First-principles data

Calculations on Fe₂IrTcO₈ [Cmm2] with r2SCAN yield a volume per atom of 10.4 Å3/atom.

With r2SCAN+rVV10, we obtain for LuGe₃ [Cmcm] a volume per atom of 19.3 Å3/atom.